First-principles data

Crystal	Space group	System	Functional	Remark	Result	experiment
KCeSiS4	P2_1	-	r2SCAN+rVV10	-	hull distance 0.0 meV/atom; energy of cohesion 4.86 eV atom⁻¹; density 3.16 g/cc	density = 3.176 g/cm³ (monoclinic, single crystal, from X-ray cell)
TaO2I	Cmcm	-	r2SCAN+rVV10 shifted to the HSE06 gap	-	index of refraction for a-polarized light (589 nm) 2.82; refractive index for 589 nm light polarised parallel to the b-axis 3.12; refractive index at 589 nm for light polarized along c 2.85	-
Bi5Se8	F-43m	-	r2SCAN+rVV10	-	R(450 nm) 45 %; R(550 nm) 37 %; R(633 nm) 36 %; R(650 nm) 35 %	-
germanium(IV) sulfide	I-42d	-	GW (G0W0 from r2SCAN)	-	theoretical energy band gap 4.2 eV	GeS2 (amorphous): optical gap = 3.07 eV (298 K, Tauc gap)
NbPt2Cu	P4/mmm	-	HSE06	-	lowest q = 0 optical phonon frequency ν_opt (minus sign if imaginary) 68.99 cm⁻¹	-
SrZrSb2	R-3m	-	r2SCAN+rVV10	-	Zr 4d PDOS per atom integrated over occupied states 2.8; occupied Zr 4d band center relative to the Fermi level -2.40 eV; Sb 5s PDOS per atom integrated over occupied states 1.7; occupied Sb 5s band center relative to the Fermi level -9.12 eV; Sb 5p PDOS per atom integrated over occupied states 4.2; occupied Sb 5p band center relative to the Fermi level -2.28 eV	-
Cs4Sn4BrCl11	Pm	-	PBEsol	doubtful	hole effective mass (harmonic mean over directions) 3.067 m_e	-
Cu4In3Sn	Pmm2	-	r2SCAN	-	product of resistivity and electron mean free path along the least favourable axis 12.8 ×10⁻¹⁶ Ω m²	-
MnRh6Pd	P4/mmm	-	r2SCAN	-	largest sphere-integrated spin magnetic moment 3.63 Bohr magnetons	-
MgHg2CdTe4	I-4	-	r2SCAN+rVV10	-	elastic shear modulus 13 GPa; modulus of elasticity in tension 36 GPa	-
P4/mmm TiAl(101) on Pmmn Cu3Al(001)	-	-	r2SCAN+rVV10	-	ideal work of separation 3.33 J/m2; minimum interfacial distance 2.46 angstrom; CPD -0.488 eV	-
BaZnBi2	I4/mmm	holes	r2SCAN+SOC	The undoped crystal's own electrons and holes change the coefficient by 10 μV/K or more up to 10²⁰ per cm³ at 300 K, up to 10²¹ at 600 K and up to 10²¹ at 900 K, and the second set's often at heavier doping and lower temperature too. Those values, of which some even have their sign reversed, hang on the overlap, and on giving electrons and holes the same relaxation time. r2SCAN can close a real gap. HSE06 gives these bands no gap	thermopower at 900 K for a doping level of 1e+18 cm⁻³ -19 uV/K; thermopower at 900 K for a doping level of 1e+19 cm⁻³ -18 uV/K; thermopower at 900 K for a doping level of 1e+20 cm⁻³ -10 uV/K; thermopower at 900 K for a doping level of 1e+21 cm⁻³ 34 uV/K	-